Computed values

| formula | space group | functional | result |
|---|---|---|---|
| Al4Sb3P | P-43m | PBE | conventional cell volume 220.1 Å³; number of formula units Z 1 |
| MgHgS$_{2}$ (magnesium mercury sulfide) | R$\bar{3}$m | PBEsol | conventional cell volume (hexagonal axes, 12 atoms) 286.4 Å³; volume per atom 23.87 Å³ |